- CsYTe3O8 (R-3, no. 148): r2SCAN heat of formation -1.84 eV per atom